Computed values

With r2SCAN, we obtain for BiGa2Pd8 (space group C2/m, No. 12) a dNN(Pd–Ga) of 2.50 Å and a dNN(Pd–Bi) of 2.72 Å.
Calculations on Ag2CaF5 (space group Pbcn, No. 60) with HSE06 yield a calculated energy gap for one spin direction of 4.39 eV.
Calculations on RuVSb (space group F-43m, No. 216) (same cell size and shape as VFeSb) with PBEsol yield a Hill shear modulus of 58.84 GPa, a Hill Young's modulus EH of 166.0 GPa, an elastic stiffness c11 of 399.7 GPa, an elastic stiffness c12 of 264.8 GPa, an elastic stiffness c44 of 53.71 GPa and a ν_VRH of 0.411.
With r2SCAN, we obtain for CaLaCo (space group Cmcm) a distance between nearest cobalt atoms of 2.26 Å, a dNN(La–Co) of 2.98 Å and a distance between nearest calcium atoms of 3.89 Å.
Calculations on CuNi2P2O8 (space group P-1, No. 2) with r2SCAN+U yield an EFG Vzz (Cu) of -11.4 ×10²¹ V/m², an asymmetry parameter of the electric field gradient at Cu of 0.06, a Cu quadrupolar coupling magnitude of 60.7 MHz, a highest ν_NQR(Cu) of 30.4 MHz, an EFG Vzz (Ni) of -3.83 ×10²¹ V/m² and an asymmetry parameter of the electric field gradient at Ni of 0.12.
Calculations on SrTiO3(100)/Bi2MoO6(100) with r2SCAN+rVV10 yield a work of separation per unit area of 1.40 J/m², a closest atomic contact across the interface of 1.88 Å and an interface dipole of -0.735 eV.
With r2SCAN, we obtain for Al3GaNi4 (space group R3, No. 146) (remark: metallic, and in good metals electrons carry most of the heat) a ratio of bulk to shear moduli (K/G) of 1.98, a longitudinal sound velocity of 6.54 km s⁻¹, a vt of 3.59 km s⁻¹, a mean sound speed of 4.01 km s⁻¹, a Debye characteristic temperature of 520 K and a κ_min of 1.5 W/m-K.
Calculations on AgCrOF4 (space group P-1) (at 300 K) with r2SCAN+U yield a third- to second-order force ratio F3/F2 in percent at classical thermal displacements of 20, a Γ_4ph as a percentage of Γ_total for heat-carrying phonons of 15 and a 100 × κC/(κP + κC) of 14.
Calculations on Ni3FeMo2 (space group P63/mmc, No. 194) with r2SCAN yield a C_abs/V of a small sphere in water (400–700 nm) of 8.4 μm²/μm³ and a C_abs/V of a small sphere in water (700–1350 nm) of 2.6 μm²/μm³.
Calculations on In2Pt2CdMg (space group P-4m2, No. 115) with PET-OMAD-S (machine-learned potential) yield a minimum optical phonon frequency ω_min at the Γ point (imaginary modes negative) of 67.83 cm^-1.
With r2SCAN+U, we obtain for SrZnNiO3 (space group Cmcm) a ρ_calc of 5.82 g/cc and an E_compound − E_competing phases of 163 meV/atom.
With r2SCAN, we obtain for TiAu3NaS4 (space group P-43m, No. 215) (remark: without LO-TO splitting) a maximum zone-center phonon frequency (no LO-TO splitting) of 376 cm^-1.
With r2SCAN, we obtain for W2AlCsO8 (space group P-3m1, No. 164) a V/N of 18.3 Å3/atom.
With r2SCAN + spin-orbit coupling, we obtain for VTiCrS4 (space group Cm, No. 8) a Cr orbital moment for magnetization along the b axis of -0.016 Bohr magnetons, a Ti orbital moment for magnetization along the b axis of -0.014 Bohr magnetons, a V orbital moment for magnetization along the b axis of -0.022 Bohr magnetons, an orbital magnetic moment of chromium with spins along [−0.06 0 1] of -0.017 Bohr magnetons, an orbital magnetic moment of titanium with spins along [−0.06 0 1] of -0.011 Bohr magnetons and an orbital magnetic moment of vanadium with spins along [−0.06 0 1] of -0.021 Bohr magnetons.
Calculations on non-crystalline Bi0.63Nb0.25Al0.12Ox with r2SCAN+rVV10 (remark: a learned potential made the glass; this method failed its lab check; its conductivities tend to be low) yield a κAF at 100 K of 0.285 W/m-K, a κAF at 150 K of 0.382 W/m-K, a κAF at 200 K of 0.454 W/m-K, a κAF at 250 K of 0.505 W/m-K, a κAF at 400 K of 0.587 W/m-K and a κAF at 500 K of 0.613 W/m-K.
With r2SCAN, we obtain for Mn2CrV (space group P4/mmm, No. 123) a V/N of 13.8 Å3/atom.
Calculations on MnZn2Br8 (space group C2/m, No. 12) with r2SCAN+U+rVV10 shifted to the HSE06 gap yield a zero-frequency electronic refractive index of 3.49, an optical dielectric constant of 12.1, a long-wavelength Δn of 0.907, a Δn(589 nm) of 1.682 and an optical absorption edge at 1 μm⁻¹ (direct transitions only) of 0.72 eV.
Calculations on InPtLi2 (space group P63/mmc, No. 194) with r2SCAN yield an intermediate principal plasma energy normalized to the largest of 1, a fraction of incident solar radiation absorbed by a flat surface of 30 %, a visible light transmission (VLT) at 10 nm film thickness of 55 %, a localised surface plasmon Q factor (−ε1/ε2) for 633 nm light of 1.76, a R(633 nm) of 65 % and a difference in reflectivity between polarization directions at a wavelength of 633 nm of 50 points.
Calculations on Zr2NiPdCu2Ga2 (space group P-4m2) with r2SCAN yield a real dielectric function ε1(633 nm) of 3.9 and an imaginary permittivity ε″ at 633 nm of 16.
Calculations on EuBaI2F2 (space group P4mm, No. 99) with HSE06 yield a calculated minimum direct energy gap of 3.39 eV and a calculated E_gap with SO coupling of 3.08 eV.
With r2SCAN, we obtain for Ir5Mn3 (space group Cmmm, No. 65) a number of electrons in occupied 3d states per Mn atom of 5.6, an occupied Mn 3d band centre relative to EF of -3.13 eV, a number of electrons in occupied 5d states per Ir atom of 7.9 and an occupied Ir 5d band centre relative to EF of -3.58 eV.
Calculations on Sr2Ge (space group Fm-3m, No. 225) (T = 600 K) with r2SCAN yield a frequency ω at which the normalized cumulative κL reaches 50% of 52 cm^-1 and a frequency ω at which the normalized cumulative κL reaches 90% of 99 cm^-1.
With r2SCAN+rVV10, we obtain for Bi2Sr6AsN (space group P21/c, No. 14) a hole effective mass at 7° from the c axis of 0.65 mₑ, a b-axis hole mass mh,b of 0.66 mₑ and a valence-band hole effective mass at an angle of 7° to the reciprocal axis a* of 0.95 mₑ.
Calculations on Ga2MgTe4 (space group Ama2, No. 40) with revTPSS (remark: doubtful: it includes the strain energy of another functional's geometry) yield a formation enthalpy of -0.44 eV/atom.